Computed values

## Zr<sub>4</sub>ZnP (P4/mcc)
r2SCAN meta-GGA results
field gradient Vzz (Zr): 5.86 ×10²¹ V/m²
field gradient's asymmetry (Zr): 0.12
quadrupole coupling size (Zr): 24.9 MHz
highest NQR line (Zr): 7.46 MHz
field gradient Vzz (Zn): 2.22 ×10²¹ V/m²
field gradient's asymmetry (Zn): 0.00

## Y<sub>2</sub>CoCuO<sub>6</sub> (R-3)
PET-OMat-S (machine-learned potential) results
lowest optical phonon at the zone centre (negative if imaginary): 50.48 cm⁻¹

## non-crystalline 73.9Al<sub>2</sub>O<sub>3</sub>–26.1HfO<sub>2</sub> (mol%)
r2SCAN+rVV10 results
remark: a learned potential made the glass; this method failed its lab check; its conductivities tend to be low
Allen-Feldman thermal conductivity at 300 K: 1.26 W/(m K)
thermal diffusivity at 300 K: 0.499 mm²/s

## In<sub>2</sub>AlN<sub>3</sub> (Cmc2<sub>1</sub>)
r2SCAN meta-GGA results
quadrupole coupling size (Al): 0.587 MHz
highest NQR line (Al): 0.172 MHz

## monoclinic Li<sub>3</sub>TaO<sub>4</sub>(001) deposited on monoclinic Ga<sub>2</sub>O<sub>3</sub>(100)
r2SCAN+rVV10 results
work of separation: 1.80 J/m²
shortest distance across: 1.94 Å
interface dipole: -0.385 eV

## amorphous BLaO<sub>3</sub>/GaN heterojunction
r2SCAN with hybrid band edges results
remark: a learned potential made the glass; this method failed a lab check: barrier for electrons
electron barrier: 2.41 eV

## Ag<sub>8</sub>Si (I4/mmm)
MACE-MPA-0 (machine-learned potential) results
bulk modulus: 82 GPa

## PtSi<sub>3</sub>P<sub>2</sub> (014) surface (P1), PtSi<sub>3</sub>P<sub>2</sub>-terminated, with PtSi<sub>3</sub>P<sub>2</sub> beneath
r2SCAN meta-GGA results
work function: 4.90 eV

## TiCo<sub>7</sub> (10-10) surface (P-6m2)
r2SCAN meta-GGA results
surface energy: 2.11 J/m²

## VNi (Cmmm)
DFT-LDA results
remark: without LO-TO splitting
top optical phonon: 313 cm⁻¹

## CaBe2PAs (I4mm), on the lattice of SrBe2PAs
HSE06 hybrid DFT results
computed band gap: 1.38 eV

## SrLa2YS4 (P2/m)
r2SCAN meta-GGA results
colour CIELAB (L*): 58
colour CIELAB (a*): 5
colour CIELAB (b*): 29
colour CIELAB (C*): 29

## La4PtIn12 (Im-3m)
r2SCAN meta-GGA results
electrons per atom (filled shells, In 5s): 1.1
band centre from the Fermi level (filled shells, In 5s): -5.42 eV
electrons per atom (filled shells, In 5p): 1.9
band centre from the Fermi level (filled shells, In 5p): -2.73 eV

## CuSO4·H2O (P-1), at 300 K
r2SCAN meta-GGA results
isotopically pure lattice thermal conductivity: 2.5 W/(m K)
lattice thermal conductivity in 100 nm grains: 2.1 W/(m K)
lattice thermal diffusivity: 1.0 mm²/s
isochoric heat capacity: 2.42 MJ/(m³ K)

## CaPd<sub>5</sub>P (P4/mmm)
r2SCAN meta-GGA results
elastic constant (C11): 197 GPa
elastic constant (C12): 141 GPa
elastic constant (C13): 84.2 GPa
elastic constant (C33): 212 GPa
elastic constant (C44): 38.6 GPa
elastic constant (C66): 92.2 GPa

## WAl (P4/mmm), in the TiAl lattice
SevenNet-0 (machine-learned potential) results
lowest optical phonon at the zone centre (negative if imaginary): -37.30 cm⁻¹

## Sc<sub>5</sub>MnPt<sub>6</sub> (Immm)
r2SCAN meta-GGA results
volume: 17.3 Å³ per atom

## YMnInSe<sub>3</sub> (Cmcm)
r2SCAN+rVV10 results
gap slope with pressure: -105 meV/GPa
computed gap slope with log volume: 3.05 eV
computed least direct gap slope with log volume: 2.47 eV
log moment slope with log volume: 0.07
hydrostatic bulk modulus: 29.0 GPa

## Sr4N2HI (R-3m)
r2SCAN shifted to the HSE06 gap results
refractive index at 589 nm (across c): 2.33
refractive index at 589 nm (along c): 2.42

## YSF (R-3m)
r2SCAN meta-GGA results
energy of formation: -3.32 eV per atom

## Mg<sub>2</sub>Rh<sub>4</sub>Zn<sub>2</sub>B (I4/mmm)
r2SCAN meta-GGA results
resistivity times mean free path along worst axis: 17.4 ×10⁻¹⁶ Ω m²

## YCo2SiB (I4mm)
HSE06 hybrid DFT results
computed band gap: 0.00 eV

## NaCa<sub>3</sub>OsO<sub>6</sub> (R-3c)
r2SCAN meta-GGA results
energy above hull: 0.0 meV/atom
cohesive energy: 5.42 eV/atom
density: 5.17 g/cm³
formation energy with spin-orbit coupling: -2.469 eV/atom

## CaScTaAu<sub>2</sub> (I-4m2)
WC results
energy of formation: -0.20 eV per atom